Task: estimate the r2SCAN+rVV10 result for I4/mmm WSi2(001) on P4mm BaTiO3(100) (remark: this method failed a lab check: work of separation).
Answer: work of separation 1.86 J/m²

Task: estimate the r2SCAN+rVV10 result for amorphous Hf62Si38 oxide (remark: a learned potential made the glass).
Answer: density 6.748 g/cm³, Young's modulus 101.951 GPa, mean coordination of the cations 5.433, mean bond length 1.975 Å and formation energy -3.403 eV/atom

Task: estimate the r2SCAN+rVV10 result for Ba₄Te₃ (space group R-3m).
Answer: electrons per atom (filled shells, Ba 5p) 6.0, band centre from the Fermi level (filled shells, Ba 5p) -14.78 eV, electrons per atom (filled shells, Te 5s) 1.9, band centre from the Fermi level (filled shells, Te 5s) -11.49 eV, electrons per atom (filled shells, Te 5p) 5.4 and band centre from the Fermi level (filled shells, Te 5p) -3.20 eV

Q: What does r2SCAN+rVV10 give for KPb₂PuBr₈ (space group P2/m)?
A: The energy above hull is 66 meV/atom, the cohesive energy is 3.35 eV/atom, the density is 5.07 g/cm³ and the formation energy with spin-orbit coupling is -1.397 eV/atom.